DFT results

tetragonal Ba2Ga5Ge3 (P-4m2)
functional: DFT-r2SCAN
unit cell volume (Z = 1): 229.3 Å³

KIn4 (I4/mmm)
functional: DFT-r2SCAN
unit cell volume (10 atoms): 299.9 Å³

Cr2TiO5 (Cc)
functional: r2SCAN+U
unit cell volume (Z = 4): 326.7 Å³
volume per atom: 10.21 Å³

monoclinic GeO2 (C2/m)
functional: rigid-ion Morse (force field)
unit cell volume: 178.2 Å³
number of formula units Z: 6
volume per atom: 9.898 Å³

ScTi2Pb (Cmcm)
functional: DFT-PBEsol
unit cell volume: 326.7 Å³
number of formula units Z: 4

LaAgF4 (P4/mmm)
functional: WC
unit cell volume (Z = 1): 94.56 Å³

Sc2SiO2 (I4/mmm)
functional: r2SCAN+rVV10
unit cell volume: 155.4 Å³
number of formula units Z: 2
volume per atom: 15.54 Å³

Ca8ZnCd3Si4 (Pm-3m)
functional: DFT-PBEsol
unit cell volume: 379.6 Å³
number of formula units Z: 1
volume per atom: 23.73 Å³

rhombohedral Zr6Pb3C4 (R3m)
functional: DFT-r2SCAN
unit cell volume (hexagonal axes, Z = 3): 716.0 Å³

TaNb2HfN4 (Pmm2)
functional: HSEsol+SOC
unit cell volume: 86.00 Å³
number of formula units Z: 1

monoclinic CuSe2O5 (C2/c)
functional: HSE06+D3(BJ)
remark: not the ground state
unit cell volume (32 atoms): 433.5 Å³

trigonal CsAg3S2 (P-3m1)
functional: r2SCAN+rVV10
unit cell volume: 173.8 Å³
number of atoms in the cell: 6

CuNiPuO6 (P42nm)
functional: r2SCAN+U
unit cell volume (Z = 2): 199.3 Å³

Zr2Co2Ag (P4/mbm)
functional: vdW-DF3-opt2
unit cell volume (10 atoms): 159.4 Å³
volume per atom: 15.94 Å³

monoclinic Ag2HgGeTeS3 (Cm)
functional: DFT-r2SCAN
unit cell volume: 399.6 Å³
number of formula units Z: 2

tetragonal Rh2TiAl (I4/mmm)
functional: DFT-r2SCAN
unit cell volume: 112.2 Å³
number of formula units Z: 2

Cd6S3Se2Te (R3m)
functional: Stillinger-Weber (force field)
unit cell volume (hexagonal axes, Z = 3): 977.2 Å³
volume per atom: 27.15 Å³

trigonal Mg2Rh3Ga (P-3m1)
functional: DFT-r2SCAN
unit cell volume: 84.84 Å³
number of formula units Z: 1
volume per atom: 14.14 Å³

cubic PbTiO3
functional: PET-OMat-S (machine-learned potential)
unit cell volume: 62.61 Å³
number of formula units Z: 1
volume per atom: 12.52 Å³

monoclinic SrTcO3 (C2/m)
functional: DFT-HSE06
unit cell volume (Z = 4): 299.5 Å³

Al4NP2Sb (P3m1)
functional: DFT-r2SCAN
unit cell volume (8 atoms): 157.6 Å³

Zn3Mg (P63/mmc)
functional: DFT-r2SCAN
unit cell volume: 124.7 Å³
number of formula units Z: 2
volume per atom: 15.59 Å³

orthorhombic CaY2Se4 (Cmmm)
functional: r2SCAN+rVV10
unit cell volume (Z = 2): 379.7 Å³

Ti2NbCN2 (P3m1)
functional: DFT-r2SCAN
unit cell volume (Z = 1): 60.69 Å³

trigonal Nb3W2Mo (P3m1)
functional: PET-OMat-S (machine-learned potential)
unit cell volume (6 atoms): 102.2 Å³

monoclinic NaCoNi2O6 (C2/m)
functional: r2SCAN+rVV10
unit cell volume (20 atoms): 219.6 Å³
volume per atom: 10.98 Å³

In2Ga2AsSb3 (Pmm2)
functional: PBEsol0
unit cell volume (8 atoms): 233.7 Å³

orthorhombic Mn2BrI5 (Amm2)
functional: rev-vdW-DF2
unit cell volume: 521.9 Å³
number of formula units Z: 2
volume per atom: 32.62 Å³

monoclinic K3BP2 (C2/c)
functional: r2SCAN+rVV10
unit cell volume (24 atoms): 679.7 Å³

rhombohedral Al5Sb4Bi (R3m)
functional: PET-OMat-S (machine-learned potential)
unit cell volume (hexagonal axes): 925.3 Å³
number of formula units Z: 3

tetragonal TiO2 (P42/nmc)
functional: optB88-vdW
unit cell volume: 59.93 Å³
number of formula units Z: 2
volume per atom: 9.989 Å³

tetragonal Li2SrGeS4 (I-42m)
functional: DFT-r2SCAN
unit cell volume (Z = 2): 337.0 Å³